Task: estimate the r²SCAN result for rhombohedral Sr2Zn9Ga8 (R-3m).
Answer: E_f -0.15 eV atom⁻¹